Calculated properties

| Compound | Symmetry | Case | Functional | Result |
|---|---|---|---|---|
| CoCuIrSi | F-43m | 193Ir nuclear gamma resonance (NGR) spectrum | r²SCAN | Ir IS vs. Ir metal 0.02 mm/s |
| CaIr2Ga2 | I4/mmm | 193Ir Mössbauer spectrum | r²SCAN | Ir IS vs. Ir metal -0.34 mm/s |
| Ta2Ir2InSb | I-42d | 193Ir Mössbauer spectrum | r²SCAN | Ir IS vs. Ir metal 1.12 mm/s |
| F6IrRu | P312 | 193Ir nuclear gamma resonance (NGR) spectrum | r²SCAN | Ir IS vs. Ir metal -3.19 mm/s |
| Fe4IrV | C2/m | 193Ir nuclear gamma resonance (NGR) spectrum | r²SCAN | Ir IS vs. Ir metal 0.64 mm/s |
| IrPdPt | P3m1 | 193Ir nuclear gamma resonance (NGR) spectrum | r²SCAN | Ir IS vs. Ir metal -0.12 mm/s |
| Ir2Y3 | P-3m1 | 193Ir nuclear gamma resonance (NGR) spectrum | r²SCAN | Ir IS vs. Ir metal 2.22 mm/s |
| YIrGe | P-62m | 193Ir Mössbauer spectrum | r²SCAN | Ir IS vs. Ir metal -0.34 mm/s |
| IrTa2V3 | P6_3/mmc | 193Ir nuclear gamma resonance (NGR) spectrum | r²SCAN | Ir IS vs. Ir metal 2.15 mm/s |
| Mg2NiIrAs2 | Ibam | 193Ir Mössbauer spectrum | r²SCAN | Ir IS vs. Ir metal -1.12 mm/s |
| HfIr2Sc2 | P-3m1 | 193Ir nuclear gamma resonance (NGR) spectrum | r²SCAN | Ir IS vs. Ir metal 2.22 mm/s |
| Cl6IrSr | C2/c | 193Ir nuclear gamma resonance (NGR) spectrum | r2SCAN+rVV10 | Ir IS vs. Ir metal -1.11 mm/s |
| Al2Ir2RhSnY3 | Amm2 | 193Ir nuclear gamma resonance (NGR) spectrum | r²SCAN | Ir IS vs. Ir metal 1.70 mm/s |
| Cu3IrLa6O16Sr2 | C2/m | 193Ir nuclear gamma resonance (NGR) spectrum | r²SCAN | Ir IS vs. Ir metal -0.99 mm/s |
| IrNbPtTi | Pmmm | 193Ir nuclear gamma resonance (NGR) spectrum | r²SCAN | Ir IS vs. Ir metal 1.08 mm/s |
| B2Ir3Sm | P6/mmm | 193Ir nuclear gamma resonance (NGR) spectrum | r²SCAN | Ir IS vs. Ir metal 0.01 mm/s |
| Sc5IrPt2In2 | P4/mbm | 193Ir Mössbauer spectrum | r²SCAN | Ir IS vs. Ir metal 2.08 mm/s |
| Ir2ZrGa | I4/mmm | 193Ir Mössbauer spectrum | r²SCAN | Ir IS vs. Ir metal -0.01 mm/s |
| IrNbTa14 | Cmmm | 193Ir nuclear gamma resonance (NGR) spectrum | r²SCAN | Ir IS vs. Ir metal 1.20 mm/s |
| Ca3Ga3Ge2Ir | P-62m | 193Ir nuclear gamma resonance (NGR) spectrum | r²SCAN | Ir IS vs. Ir metal 0.23 mm/s |
| BaIrGa | P4/nmm | 193Ir Mössbauer spectrum | r2SCAN+rVV10 | Ir IS vs. Ir metal -0.04 mm/s |
| Hf2IrPd | Fm-3m | 193Ir nuclear gamma resonance (NGR) spectrum | r²SCAN | Ir IS vs. Ir metal 2.09 mm/s; quadrupolar splitting for Ir 0.00 mm/s |